Q: What does HISS give for SbXe$_8$I$_7$F$_{56}$ in I4?
A: The band gap calculated with HISS is 5.31 eV.

Task: estimate the r²SCAN, against HSE06's band edges result for Mo on Ta's site in Zn4Ta2O9 in P-3c1.
Answer: donor level below the CBM 1.58 eV, E$_A$ − E$_V$ 3.58 eV and depth of the defect's deepest level from the nearer band edge 1.58 eV

Q: What does HSE give for cubic perovskite PbGeO$_3$?
A: The calculated VBM–CBM gap is 0.86 eV.
Experiment gives PbGeO3 (phase not stated) an optical gap of 3.94 eV (powder, nanostructure, flower-like microstructures of nanorods 100-300 nm wide, optical absorption edge).

Q: What does r²SCAN+rVV10 give for NH4(H2O2)F in Pnma?
A: The conduction-band effective mass along c is 0.68 mₑ, the a-axis electron effective mass is 15 mₑ and the electron effective mass along [010] is 17 mₑ.